At the r2SCAN with HSE06 band edges level, Ge on As's site in wurtzite GaAs in P63mc (in the growth that favours it most) shows a defect formation energy at mid-gap of 0.04 eV.
At the r2SCAN with HSE06 band edges level, Al vacancy in Ga3AlP4 in P-43m (in the growth that favours it most) shows a defect formation energy at mid-gap of 3.23 eV.
According to r2SCAN+rVV10 with HSE06 band edges, a substitutional N impurity at the Se site in Mg<sub>3</sub>HgSe<sub>4</sub> in P-43m (optimal growth conditions for forming the defect) (remark: further charges may be stable) has a defect formation energy at mid-gap of 3.28 eV.
At the r2SCAN with HSE06 band edges level, a Mg interstitial in BaMgF<sub>4</sub> in Cmc2<sub>1</sub> (optimal growth conditions for forming the defect) (remark: further charges may be stable) shows a defect formation energy at mid-gap of -3.43 eV.
At the r2SCAN+rVV10 with HSE06 band edges level, a substitutional N impurity at the Te site in defect chalcopyrite CdAl<sub>2</sub>Te<sub>4</sub> in I-4 (optimal growth conditions for forming the defect) (remark: further charges may be stable) shows a defect formation energy at mid-gap of 2.57 eV.
According to r2SCAN with HSE06 band edges, a substitutional N impurity at the S site in Ag<sub>2</sub>MgSnS<sub>4</sub> in I-4 (optimal growth conditions for forming the defect) has a defect formation energy at mid-gap of 3.53 eV.
According to r2SCAN+rVV10 with HSE06 band edges, Bi on the In site in BiInSe<sub>3</sub> in R3m (optimal growth conditions for forming the defect) (remark: further charges may be stable) has a defect formation energy at mid-gap of 0.09 eV.
According to r2SCAN with HSE06 band edges, Mg on Ga's site in Ga5P3Se3 in Pmm2 (site 2g at 0 0.34 0.01, in the growth that favours it most) (remark: further charges may be stable) has a defect formation energy at mid-gap of 0.58 eV.
According to r2SCAN with HSE06 band edges, a substitutional Si impurity at the Al site in Al<sub>5</sub>C<sub>3</sub>N in P6<sub>3</sub>mc (Wyckoff 2b, x = 1/3, y = 2/3, z = 0.08, at the chemical potential limit most favourable to the defect) (remark: further charges may be stable) has a defect formation energy at mid-gap of -0.51 eV.
According to r2SCAN with HSE06 band edges, a substitutional F impurity at the Se site in Sc<sub>2</sub>Se<sub>3</sub> in Fddd (32h site at (0.12, 0.37, 0.21), under the most favorable growth conditions for the defect) (remark: further charges may be stable) has a defect formation energy at mid-gap of 0.50 eV.
According to r2SCAN with HSE06 band edges, an O interstitial in AlV<sub>3</sub>O<sub>9</sub> in C2/c (optimal growth conditions for forming the defect) has a defect formation energy at mid-gap of 2.32 eV.
According to r2SCAN+rVV10 with HSE06 band edges, a S vacancy in Rb<sub>2</sub>Hg<sub>3</sub>S<sub>4</sub> in Ibam (optimal growth conditions for forming the defect) has a defect formation energy at mid-gap of 0.55 eV.